Formula  Space group  System  Method  Remark  Result
C2H6Cl5SeTa  Cmc2_1  2 GPa  HSE06+D3  -  calculated E_gap 3.19 eV
K3BaPu2O9  Cm  -  r2SCAN  -  electron effective mass along b 4.0 m_0; conduction-band effective mass along a 5.2 m_0
Al1 In1 O3  R3m  -  MN12-SX  -  calculated direct band gap 3.724 eV
Ge13 La4 Sr3  Cmcm  -  PBEsol  -  magnetic moment per atom 0.00 Bohr magnetons per atom
mcbirneyite (copper(II) orthovanadate)  -  T = 600 K  r2SCAN  -  a-axis lattice thermal conductivity 2.6 W/mK; lattice thermal conductivity along [010] 1.5 W/mK; lattice thermal conductivity along the c axis 2.1 W/mK
Al2 Ge1 N4 Zn1  I-42m  substitutional Ni on the Zn site  r2SCAN with HSE06 band edges  further charges may be stable  number of unpaired electrons in the +1 charge state 3; number of unpaired electrons in the 0 charge state 2; number of unpaired electrons in the -1 charge state 1
CuAlGeS4  I-4  -  r2SCAN  -  NLO coefficient d_powder 14.0 pm/V; d_max for E(2ω) ∥ E(ω) 19.1 pm/V; Miller's delta 0.083 pm/V
Sr2CuZn2  C2/m  -  r2SCAN  -  B_0 34 GPa